compound  symmetry  method  calculated band gap Eg [eV]
monoclinic Ga2Ni4La3  C2/m, monoclinic  r2SCAN  0.0
Li2Ba7Pb2P12O40  P-1  LDA  4.6
tetragonal ThCeO4  P4/mmm, tetragonal  HSE06  3.2
orthorhombic InY3Te2  Immm, orthorhombic  r2SCAN+rVV10  0.0
rhombohedral VTiF6  R-3, rhombohedral  HSE06  1.4
rhombohedral MnCsICl2  R-3m, rhombohedral  HSE06  4.1
C15H13NO3  P-1  HSE06  2.5
monoclinic Cs6BrF5  C2/m, monoclinic  HSE06  6.3